First-principles data

At the r2SCAN level, Nb3Zn2N [No. 213] (remark: metallic, and in good metals electrons carry most of the heat) shows a bulk over shear modulus of 1.68, a longitudinal sound speed of 6.64 km/s, a transverse sound speed of 3.83 km/s, a mean sound speed of 4.25 km/s, a Debye temperature of 523 K and a minimum lattice thermal conductivity of 1.4 W/(m K).

According to r²SCAN+rVV10, Ba2Sr3Sb4 [P21/c] has a bulk over shear modulus of 1.61, a longitudinal sound speed of 3.52 km/s, a transverse sound speed of 2.05 km/s, a mean sound speed of 2.27 km/s, a Debye temperature of 203 K and a minimum lattice thermal conductivity of 0.38 W/(m K).

At the r2SCAN level, Sr3ZnIn2 [No. 65] (remark: metallic, and in good metals electrons carry most of the heat) shows a bulk over shear modulus of 2.44, a longitudinal sound speed of 3.08 km/s, a transverse sound speed of 1.58 km/s, a mean sound speed of 1.77 km/s, a Debye temperature of 166 K and a minimum lattice thermal conductivity of 0.34 W/(m K).

At the r²SCAN+U level, MgCr3(SO4)6 [R3] shows a bulk over shear modulus of 1.31, a longitudinal sound speed of 6.15 km/s, a transverse sound speed of 3.78 km/s, a mean sound speed of 4.17 km/s, a Debye temperature of 535 K and a minimum lattice thermal conductivity of 1.4 W/(m K).

At the r2SCAN level, Rh5Ge3 [No. 55] (remark: metallic, and in good metals electrons carry most of the heat) shows a bulk over shear modulus of 3.00, a longitudinal sound speed of 4.96 km/s, a transverse sound speed of 2.39 km/s, a mean sound speed of 2.68 km/s, a Debye temperature of 330 K and a minimum lattice thermal conductivity of 0.92 W/(m K).

At the r2SCAN level, Y2RhAl4Ge2 [No. 139] (remark: metallic, and in good metals electrons carry most of the heat) shows a bulk over shear modulus of 1.50, a longitudinal sound speed of 5.99 km/s, a transverse sound speed of 3.55 km/s, a mean sound speed of 3.94 km/s, a Debye temperature of 439 K and a minimum lattice thermal conductivity of 1.0 W/(m K).

According to r2SCAN, CaTi3Bi4 [No. 69] (remark: metallic, and in good metals electrons carry most of the heat) has a bulk over shear modulus of 1.55, a longitudinal sound speed of 3.63 km/s, a transverse sound speed of 2.14 km/s, a mean sound speed of 2.37 km/s, a Debye temperature of 243 K and a minimum lattice thermal conductivity of 0.52 W/(m K).

According to r2SCAN, MgAu4Zn2Ga [No. 166] (remark: metallic, and in good metals electrons carry most of the heat) has a bulk over shear modulus of 7.44, a longitudinal sound speed of 3.23 km/s, a transverse sound speed of 1.09 km/s, a mean sound speed of 1.24 km/s, a Debye temperature of 146 K and a minimum lattice thermal conductivity of 0.47 W/(m K).